Calculated properties

r2SCAN gives In5Ir2La (Immm, #71) a principal EFG component V_zz at the La site of 19.0 ×10²¹ V/m², an EFG asymmetry (La) of 0.37, a La quadrupolar coupling constant C_Q (absolute value) of 94.8 MHz and a highest pure quadrupole resonance frequency of lanthanum of 20.0 MHz.
r2SCAN predicts that Cd2PaNpO8 (Cmmm) has a principal EFG component V_zz at the Cd site of 3.53 ×10²¹ V/m², an EFG asymmetry (Cd) of 0.11, a principal EFG component V_zz at the Pa site of 65.9 ×10²¹ V/m², an EFG asymmetry (Pa) of 0.30, a principal EFG component V_zz at the Np site of -83.3 ×10²¹ V/m² and an EFG asymmetry (Np) of 0.02.
r2SCAN gives K2TiI6O18 (R-3, #148) a principal EFG component V_zz at the K site of 1.38 ×10²¹ V/m², an EFG asymmetry (K) of 0.00, a K quadrupolar coupling constant C_Q (absolute value) of 2.01 MHz, a highest pure quadrupole resonance frequency of potassium of 1.01 MHz, a principal EFG component V_zz at the Ti site of -0.28 ×10²¹ V/m² and an EFG asymmetry (Ti) of 0.00.
r2SCAN gives Zn12Cu6Ni (R-3, #148) a principal EFG component V_zz at the Ni site of 4.57 ×10²¹ V/m², an EFG asymmetry (Ni) of 0.00, a Ni quadrupolar coupling constant C_Q (absolute value) of 17.9 MHz, a highest pure quadrupole resonance frequency of nickel of 8.94 MHz, a principal EFG component V_zz at the Cu site of 2.76 ×10²¹ V/m² and an EFG asymmetry (Cu) of 0.95.
r2SCAN+U gives RuNi2AgO6 (R3, #146) a principal EFG component V_zz at the Ag site of 0.72 ×10²¹ V/m², an EFG asymmetry (Ag) of 0.00, a principal EFG component V_zz at the Ru site of 2.55 ×10²¹ V/m², an EFG asymmetry (Ru) of 0.00, a Ru quadrupolar coupling constant C_Q (absolute value) of 28.4 MHz and a highest pure quadrupole resonance frequency of ruthenium of 8.51 MHz.
r2SCAN+rVV10 predicts that C7H6FNO4 (C2/c, #15) has a principal EFG component V_zz at the N site of -2.45 ×10²¹ V/m², an EFG asymmetry (N) of 0.85, a N quadrupolar coupling constant C_Q (absolute value) of 1.21 MHz, a highest pure quadrupole resonance frequency of nitrogen of 1.16 MHz, a principal EFG component V_zz at the F site of -6.23 ×10²¹ V/m² and an EFG asymmetry (F) of 0.42.
r2SCAN gives TlLiSiF6 (P312, #149) a principal EFG component V_zz at the Li site of 0.038 ×10²¹ V/m², an EFG asymmetry (Li) of 0.00, a Li quadrupolar coupling constant C_Q (absolute value) of 0.037 MHz, a highest pure quadrupole resonance frequency of lithium of 0.019 MHz, a principal EFG component V_zz at the Tl site of -9.94 ×10²¹ V/m² and an EFG asymmetry (Tl) of 0.00.
r2SCAN predicts that ZnAu2Y3 (P4/mmm, #123) has a principal EFG component V_zz at the Zn site of 1.48 ×10²¹ V/m², an EFG asymmetry (Zn) of 0.00, a Zn quadrupolar coupling constant C_Q (absolute value) of 4.37 MHz and a highest pure quadrupole resonance frequency of zinc of 1.31 MHz.
r2SCAN+rVV10 gives AlSeI (Pca2_1, #29) a principal EFG component V_zz at the Al site of -1.42 ×10²¹ V/m², an EFG asymmetry (Al) of 0.10, an Al quadrupolar coupling constant C_Q (absolute value) of 5.04 MHz, a highest pure quadrupole resonance frequency of aluminum of 1.51 MHz, a principal EFG component V_zz at the Se site of -15.7 ×10²¹ V/m² and an EFG asymmetry (Se) of 0.14.
r2SCAN gives AlGa4Au3Ba2 (P-4m2, #115) a principal EFG component V_zz at the Ba site of 4.23 ×10²¹ V/m², an EFG asymmetry (Ba) of 0.24, a Ba quadrupolar coupling constant C_Q (absolute value) of 24.2 MHz, a highest pure quadrupole resonance frequency of barium of 12.2 MHz, a principal EFG component V_zz at the Al site of -1.78 ×10²¹ V/m² and an EFG asymmetry (Al) of 0.00.
r2SCAN predicts that AgMg(SeO3)2 (C2/m) has a principal EFG component V_zz at the Se site of -34.3 ×10²¹ V/m² and an EFG asymmetry (Se) of 0.18.
r2SCAN gives Al4Ga2PdCa (P4/mmm, #123) a principal EFG component V_zz at the Ca site of 1.33 ×10²¹ V/m², an EFG asymmetry (Ca) of 0.00, a Ca quadrupolar coupling constant C_Q (absolute value) of 1.32 MHz, a highest pure quadrupole resonance frequency of calcium of 0.282 MHz, a principal EFG component V_zz at the Ga site of -0.42 ×10²¹ V/m² and an EFG asymmetry (Ga) of 0.00.